Simulation summary

crystal  symmetry  functional  result
KYTi$_2$O$_6$  Amm2  GGA-PBEsol  unit cell volume 232.5 Å³; number of atoms in the cell 20
Mg$_3$MnO$_4$  I4/mmm  r2SCAN+U  unit cell volume (16 atoms) 156.8 Å³
HgCd$_2$SeTe$_2$  P3m1  SevenNet-l3i5 (machine-learned potential)  unit cell volume 206.6 Å³; number of atoms in the cell 6
Pt7Pd  Fm-3m  GGA-PBEsol  unit cell volume 478.4 Å³; number of formula units Z 4; volume per atom 14.95 Å³
V$_7$Cu  I4/mmm  GGA-PBEsol  unit cell volume 204.3 Å³; number of formula units Z 2; volume per atom 12.77 Å³
1T-SnSe$_2$  -  MACE-MPA-0+D3(BJ) (machine-learned potential)  unit cell volume 77.30 Å³; number of formula units Z 1; volume per atom 25.77 Å³
SnSe  P3m1  r2SCAN+rVV10  unit cell volume (2 atoms) 60.82 Å³
K$_4$ZrS$_4$  P$\bar{1}$  r2SCAN+rVV10  unit cell volume 571.7 Å³; number of atoms in the cell 18
CrBe$_8$Si$_7$As$_{12}$P$_4$  P1  r²SCAN  unit cell volume 590.1 Å³; number of atoms in the cell 32; volume per atom 18.44 Å³
Cd$_3$Zn$_2$SeS$_3$Te  Cm  Stillinger-Weber (force field)  unit cell volume 498.3 Å³; number of atoms in the cell 20
Sn$_3$C  P6$_3$mc  LDA  unit cell volume (Z = 2) 180.2 Å³
KCu4As3  P4/mmm  optPBE-vdW  unit cell volume (8 atoms) 156.5 Å³